According to r2SCAN meta-GGA, ScBaF5 in C2/c, No. 15 has a mean Bader charge (Ba) of 1.74 e, a mean Bader charge (Sc) of 2.27 e and a mean Bader charge (F) of -0.80 e.
At the r²SCAN+U+rVV10 level, VCl2F in C2/m shows a mean electron mass of 8.60 m_e.